DFT results

With r²SCAN, we obtain for NaLiNi2Ge2 (P4mm, no. 99) a net magnetic moment of 0.00 μB/formula unit.

Calculations on Cr8TiSn7As8O48 (C2, no. 5) with r2SCAN+U (remark: the magnetic order is undecided) yield a net magnetic moment of 0.00 μB/formula unit.

Calculations on LiCo4PBi2 (P4/mmm, no. 123) with RPBE (remark: doubtful; another spin order may be lower) yield a net magnetic moment of 1.09 μB/formula unit.

Calculations on Rb2Ba3Fe4WO13 (P6_3mc, no. 186) with r2SCANh (remark: the magnetic order is undecided) yield a net magnetic moment of 0.00 μB/formula unit.

Calculations on B23C18N23 (P-6m2, no. 187) with r²SCAN yield a net magnetic moment of 0.00 μB/formula unit.

With r²SCAN, we obtain for Sn5Te6 (R-3m, no. 166) a net magnetic moment of 0.00 μB/formula unit.

With BEEF-vdW, we obtain for CrMnSi2 (P2_1, no. 4) a net magnetic moment of 2.34 μB/formula unit.

Calculations on YIrBi (F-43m, no. 216) with r2SCAN+rVV10 yield a net magnetic moment of 0.00 μB/formula unit.

Calculations on NiOsSb6 (C2/m, no. 12) with r2SCAN+rVV10 yield a net magnetic moment of 0.00 μB/formula unit.

With HSE06, we obtain for MgCr3VS8 (R3m, no. 160) a net magnetic moment of 9.00 μB/formula unit.

Calculations on W3BP2 (Fdd2, no. 43) with GGA-PBE yield a net magnetic moment of 0.00 μB/formula unit.

Calculations on Pr2PdO4 (Cmce, no. 64) with r2SCANh (remark: 4f moments left out) yield a net magnetic moment of 0.00 μB/formula unit.